Simulation summary

cubic SrF2 was studied in r2SCAN, where its conventional cell volume equals 194.1 Å³ and its number of atoms in the cell equals 12.

Within MACE-MPA-0 (machine-learned potential), Cr4FeIr4 (space group Imm2) is found to have a conventional cell volume of 236.4 Å³ and a number of formula units Z of 2.

K2UGeS4 (space group P2/m) was studied in r2SCAN+rVV10, where its conventional cell volume (8 atoms) equals 203.0 Å³ and its volume per atom equals 25.38 Å³.

Sr2AgInP2H2 (space group P-4m2) was studied in r2SCAN, where its conventional cell volume (Z = 1) equals 156.0 Å³.